GGA-PBEsol gives K₂Ag₂Cd₂Se₃S [P1, no. 1] a hole effective mass (harmonic mean over directions) of 0.822 m_e and a frequency of the highest optical mode at Γ in the computed cell of 325.8 1/cm. GGA-PBEsol predicts that MgCdSi₂P₄ [I4̄, no. 82] has a hole effective mass (harmonic mean over directions) of 0.343 m_e, a Voigt–Reuss–Hill shear modulus of 36.23 GPa, a Hill Young's modulus E_H of 94.36 GPa, a frequency of the highest optical mode at Γ in the computed cell of 477.3 1/cm, an enthalpy of mixing ΔH_mix from the I4̄2d end members CdSiP₂ and MgSiP₂ of -1.632 meV atom⁻¹ and a Poisson's ratio (Voigt–Reuss–Hill average) of 0.302. PBEsol+D3 predicts that CsCaI₃ [R3̄c, no. 167] (remark: doubtful) has a hole effective mass (harmonic mean over directions) of 1.592 m_e. GGA-PBEsol gives Cs₂Rb₂NaAg₃S₄ [Fmm2, no. 42] a hole effective mass (harmonic mean over directions) of 0.913 m_e, a Voigt–Reuss–Hill shear modulus of 12.59 GPa, a Hill Young's modulus E_H of 32.32 GPa, a Poisson's ratio (Voigt–Reuss–Hill average) of 0.283 and a speed of sound (longitudinal, polycrystalline) of 2.942 km s⁻¹. MS2 gives CaIn2S4 [I422] a hole effective mass (harmonic mean over directions) of 0.813 m_e. HISS predicts that Ag2CdSnSe3S [Pm] has a hole effective mass (harmonic mean over directions) of 0.318 m_e. MGGAC predicts that BaCaSn₃O₈ [Cm, no. 8] has a hole effective mass (harmonic mean over directions) of 2.664 m_e. GGA-PBEsol gives NaInBr4 [I-4] (remark: doubtful) a hole effective mass (harmonic mean over directions) of 2.091 m_e. GGA-PBEsol predicts that In2Ga2BN5 [I-4m2] has a hole effective mass (harmonic mean over directions) of 0.249 m_e. HSE gives Si₃TeO₈ [C2, no. 5] (on the lattice of TeSe3O8) (remark: doubtful) a hole effective mass (harmonic mean over directions) of 1.768 m_e. GAM predicts that AuC4N3 [Ima2] has a hole effective mass (harmonic mean over directions) of 1.932 m_e. TPSS predicts that CsAlAsH [P3m1, no. 156] (remark: doubtful) has a hole effective mass (harmonic mean over directions) of 0.549 m_e. EV93 gives Cu2InAlO4 [C2/m] (remark: doubtful) a hole effective mass (harmonic mean over directions) of 3.277 m_e. GGA-PBEsol predicts that Rb₂AsCl₅ [I4mm, no. 107] (remark: doubtful) has a hole effective mass (harmonic mean over directions) of 2.196 m_e. LDA predicts that InAl₅P₂As₄ [P3m1, no. 156] has a hole effective mass (harmonic mean over directions) of 0.264 m_e. AM05 gives Sr₂PdPtO₆ [P312, no. 149] a hole effective mass (harmonic mean over directions) of 2.438 m_e.